DFT results

compound	symmetry	case	functional	remark	result	experiment
Mn2NiSr8N8	No. 12	-	DFT (r2SCAN)	-	free-carrier plasma frequency 1.00 eV; RMS Fermi velocity 1.73 ×10⁵ m/s; ρ_0λ product 90.0 ×10⁻¹⁶ Ω m²; minimum unscreened plasma frequency 0.24 eV; maximum plasma frequency 1.68 eV; product of resistivity and electron mean free path along the most favourable axis 32.6 ×10⁻¹⁶ Ω m²	-
Eu5B3O9F	No. 62	-	DFT (r2SCAN)	-	theoretical E_gap 0.35 eV	-
Sc4Sb2BiP	No. 164	-	DFT (LDA)	-	average volume per atom 22.6 Å^3/atom	-
Rh12SrSi6	No. 166	-	DFT (r2SCAN)	-	EFG tensor eigenvalue V_zz for Sr -2.79 ×10²¹ V/m²; strontium electric field gradient (EFG) asymmetry parameter 0.00; Sr quadrupolar coupling constant C_Q (absolute value) 20.6 MHz; highest Sr NQR frequency 3.43 MHz; EFG tensor eigenvalue V_zz for Si 2.84 ×10²¹ V/m²; silicon electric field gradient (EFG) asymmetry parameter 0.45	-
AgIrY2C (001) surface	No. 123	terminated by a half layer of IrAg, with Y2C beneath	DFT (r2SCAN)	-	directionally averaged tensile surface stress 1.0 N/m	-
AgScSe2(10-10) [P-3m1] with a CaI2(0001) [P-3m1] overlayer, coincidence cell 2	-	-	r2SCAN+rVV10	-	work of separation per unit area 0.199 J/m^2; shortest film–substrate distance 3.75 Å; interface dipole potential -0.283 eV	-
FeV11B8	No. 10	-	DFT (r2SCAN)	-	total magnetic moment per atom 0.09 μB per atom	-
a-Ga15As5Te69.6Se10.4	-	-	hybrid DFT (HSE06)	a learned potential made the glass	theoretical E_g (without band tails) 1.275 eV	-
V4Mn5O12	No. 15	-	r2SCAN+U	-	μ_0M_s 0.15 T	-
PdIr	No. 59	-	DFT (r2SCAN)	-	ε_2 at 0.5 eV excluding the intraband (Drude) term 162; ε_2 at 0.75 eV excluding the intraband (Drude) term 116; ε_2 at 1 eV excluding the intraband (Drude) term 109; ε_2 at 1.25 eV excluding the intraband (Drude) term 92; ε_2 at 1.5 eV excluding the intraband (Drude) term 57; ε_2 at 2 eV excluding the intraband (Drude) term 33	-
Ti3SiC	No. 63	-	PBEsol+DMFT at 600 K with a fixed double counting	-	proportion of states on the magnetic ions at the poorer edge of the DMFT band gap, defined as 0 if the gap is absent or set by a broad band 0.00 %	-
OsTlRbCl6	No. 5	-	r2SCAN+rVV10	-	conduction-band effective mass at 4° from the a axis 34 mₑ; effective mass of electrons along the crystallographic b axis 36 mₑ	-
Pd2Se3	R-3c	S substituting for Se, 1 in 24	DFT (r2SCAN)	-	average DOS within approximately ±0.4 eV of the Fermi level 0.507 states/eV per atom	-
pyrite cobalt disulfide	-	-	DFT (r2SCAN)	-	modulus of elasticity in shear 66 GPa; modulus of elasticity in tension 166 GPa	-
Au2PbGa2	P63/mmc	-	DFT (r2SCAN)	-	bulk modulus B 75 GPa	-
MgLu2Ge2	No. 127	hole transport	HSE06 + spin-orbit coupling	-	S at carrier concentration 1e+18 cm⁻³ and T = 900 K 7 μV K⁻¹; S at carrier concentration 1e+19 cm⁻³ and T = 900 K 7 μV K⁻¹; S at carrier concentration 1e+20 cm⁻³ and T = 900 K 7 μV K⁻¹; S at carrier concentration 1e+21 cm⁻³ and T = 900 K 6 μV K⁻¹	-
Nd2C3O9	No. 199	-	DFT (r2SCAN)	-	average volume per atom 14.8 Å^3/atom	-
4H-SiC	P63mc	O on C's site next to P on Si's site	DFT (r2SCAN)	-	(+3/+2) triple donor level above the valence band -0.11 eV; (+2/+1) double donor level above the valence band 0.63 eV	-
InSbS2	No. 166	-	r2SCAN+rVV10	-	hyperbolic spectral bandwidth Δ(ħω) 1.05 eV; average interband contribution to Im(ε) in the 800–2500 nm range 0.73	-
CuPr4O7	No. 12	-	DFT (r2SCAN)	-	CBM effective mass 1.70 mₑ	-
Heusler SnNi2Mg	-	-	DFT (r2SCAN)	-	temperature coefficient of resistivity at 300 K 0.35 % per K; specific electrical resistance at 77 K 1.6 μΩ-cm; resistivity of a 8 nm nanowire along the most favorable of the three axes at 300 K 21 μΩ-cm; current-weighted electron mean free path at 300 K 13 nm; Drude momentum relaxation time at 300 K 13 fs; κ_e (Wiedemann–Franz, 300 K) 86 W m⁻¹ K⁻¹	-
Ga5RuU	No. 123	-	TM	not the ground state	average DOS within approximately ±0.2 eV of the Fermi level 0.752 states/eV per atom; spin polarisation of the electronic states near the Fermi level 18.05 %; largest local spin magnetic moment μ_spin 1.721 μ_B	-
Sr2ZnBiP	P21/m	Li on Sr's site, site 2e at 0.19 0.25 0.39	r2SCAN+rVV10 with HSE06 band edges	-	(0/-1) acceptor level above the valence band 0.01 eV; (0/-1) acceptor level below the conduction band 0.83 eV	-
Si7C	P-43m	holes	r2SCAN + spin-orbit coupling	The undoped crystal's own electrons and holes change the coefficient by 10 μV/K or more up to 10²⁰ per cm³ at 300 K, up to 10²⁰ at 600 K and up to 10²⁰ at 900 K, and the second set's often at heavier doping and lower temperature too. Those values hang on the overlap, and on giving electrons and holes the same relaxation time. r2SCAN can close a real gap. HSE06 gives these bands a gap of 0.20 eV	(S²σ/τ)_max at T = 600 K subject to abs(S) ≥ 100 μV/K 33 ×10¹⁰ W/(m K² s)	-
V14MoRh	P4/mmm	-	DFT (r2SCAN)	-	C11 307 GPa; C12 138 GPa; C13 141 GPa; C33 297 GPa	-
copper	No. 191	-	DFT (r2SCAN)	-	free-carrier plasma frequency 8.30 eV; RMS Fermi velocity 10.3 ×10⁵ m/s; ρ_0λ product 7.46 ×10⁻¹⁶ Ω m²; minimum unscreened plasma frequency 8.19 eV; maximum plasma frequency 8.36 eV; product of resistivity and electron mean free path along the most favourable axis 7.24 ×10⁻¹⁶ Ω m²	Cu (Fm-3m): plasma energy 8.88 eV (Drude fit to measured dielectric function)
Nb12ZnIn3	Pmmm	-	DFT (r2SCAN)	-	number of electrons in occupied 4d states per Nb atom 4.3; occupied Nb 4d band center relative to the Fermi level -1.79 eV; number of electrons in occupied 3d states per Zn atom 9.9; occupied Zn 3d band center relative to the Fermi level -7.02 eV; number of electrons in occupied 5s states per In atom 1.0; occupied In 5s band center relative to the Fermi level -6.55 eV	-
CsBH2F2	No. 1	-	DFT (PBEsol)	-	bulk modulus B 13 GPa	-
Au6Ca5Ba	No. 10	-	DFT (r2SCAN)	-	Ba 5d partial density of states at the Fermi level per eV per Ba atom 1.06; Ca 3d partial density of states at the Fermi level per eV per Ca atom 0.58; Au 5d partial density of states at the Fermi level per eV per Au atom 0.049	-
Zn7AuBa2	No. 115	-	DFT (r2SCAN)	-	hyperbolic spectral bandwidth Δ(ħω) 0.00 eV; average interband contribution to Im(ε) in the 800–2500 nm range 41	-
SnNaSbTe3	No. 156	-	r2SCAN + spin-orbit coupling	-	SOC-induced valence-band spin splitting 32 meV; α (VB spin splitting) 0.39 eV Å; spin splitting of the conduction band 12 meV; conduction-band spin-splitting coefficient α 0.54 eV Å	-
potassium tetrafluoroaurate	No. 140	hole transport	HSE06 + spin-orbit coupling	The holes are so heavy that they may hop rather than move in bands, which the calculation assumes	S at carrier concentration 1e+18 cm⁻³ and T = 300 K 816 μV K⁻¹; S at carrier concentration 1e+19 cm⁻³ and T = 300 K 617 μV K⁻¹; S at carrier concentration 1e+20 cm⁻³ and T = 300 K 419 μV K⁻¹; S at carrier concentration 1e+21 cm⁻³ and T = 300 K 224 μV K⁻¹	-